DFT (PBE) run on Ca in Im-3m finished: ΔH_f = 0.02 eV/atom
r2SCAN meta-GGA run on ZnNiF6 in R-3, #148 finished: ΔH_f = -2.05 eV/atom
r2SCAN meta-GGA run on SrTi2Sb2O in P4/mmm finished: ΔH_f = -1.52 eV/atom
r²SCAN+rVV10 run on Cs2Cu3Se3 in Cm, #8 finished: ΔH_f = -0.68 eV/atom
r2SCAN meta-GGA run on NaZn3BO5 in P1, #1 finished: ΔH_f = -1.86 eV/atom
r2SCAN meta-GGA run on ZnGa2TiN4 in P21, #4 finished: ΔH_f = -0.84 eV/atom
r2SCAN meta-GGA run on manganese(II) sulfate in Imma, #74 finished: ΔH_f = -1.70 eV/atom [observed: MnSO4 (orthorhombic, Cmcm): formation enthalpy -1065.2 kJ/mol]
LAK run on AgTlI2 in I4/mcm, #140 (remark: doubtful: it includes the strain energy of another functional's geometry) finished: ΔH_f = -0.75 eV/atom
DFT (PBEsol) run on Mn2SnS4 in I-42m, #121 finished: ΔH_f = -0.42 eV/atom
HSE06 hybrid DFT run on hetaerolite (zinc manganite) finished: ΔH_f = -1.85 eV/atom [observed: formation enthalpy -1337 kJ/mol (hetaerolite, 298.15 K)]
DFT (PBE) run on SnSi2O6 in C2, #5 finished: ΔH_f = -2.31 eV/atom
r2SCAN meta-GGA run on FeNiSi in Pnma, #62 finished: ΔH_f = -0.35 eV/atom